Calculated properties

[HSE06] CsO (space group Cmce, orthorhombic): calculated electronic band gap = 3.12 eV
[HSE06] YTeAt (space group Pmmn, orthorhombic): calculated electronic band gap = 1.97 eV
[HSE06] KSrFeAmO6 (space group F-43m, cubic): calculated electronic band gap = 1.62 eV
[HSE06] TlMnFeS3 (space group P-1, triclinic): calculated electronic band gap = 0.00 eV